DFT results

HgSO4 (space group F-43m, no. 216) was studied in PBE, where its cell volume V equals 618.6 Å³ and its number of formula units Z equals 4.

Ni7Sc2 (space group R-3m, no. 166) was studied in r²SCAN, where its cell volume V (hexagonal axes, 54 atoms) equals 688.5 Å³.

ZrTiSnSe6 (space group P3m1) was studied in r²SCAN+rVV10, where its cell volume V equals 223.0 Å³ and its number of atoms in the cell equals 9.

Within PBE+U, VLi5O4 (space group Pmn2_1, no. 31) is found to have a cell volume V of 192.2 Å³, a number of atoms in the cell of 20 and a volume per atom of 9.610 Å³.

Within r²SCAN+rVV10, CuAu-ordered Ga2PAs is found to have a cell volume V of 85.23 Å³, a number of formula units Z of 1 and a volume per atom of 21.31 Å³.

Within r²SCAN+U, CoLiP3O9 (space group P2_12_12_1, no. 19) is found to have a cell volume V (56 atoms) of 624.4 Å³ and a volume per atom of 11.15 Å³.

IrMn2Te (space group P4/nmm, no. 129) was studied in r²SCAN, where its cell volume V equals 163.2 Å³ and its number of formula units Z equals 2.

TiSe3 (space group P2_1/m, no. 11) was studied in r²SCAN+rVV10, where its cell volume V equals 174.0 Å³ and its number of atoms in the cell equals 8.

Within r²SCAN, CaPb2NAs (space group P4/mmm, no. 123) is found to have a cell volume V (5 atoms) of 117.5 Å³ and a volume per atom of 23.51 Å³.

Within r²SCAN, ordered In0.75Ga0.25P0.75As0.25 (space group Amm2, no. 38) is found to have a cell volume V of 399.3 Å³ and a number of atoms in the cell of 16.

delta-YH2 (space group Fm-3m, no. 225) was studied in optB88-vdW, where its cell volume V equals 138.1 Å³ and its number of formula units Z equals 4.

PbNa2I4 (space group Cmmm, no. 65) was studied in PET-OMat-S (machine-learned potential), where its cell volume V (14 atoms) equals 570.1 Å³.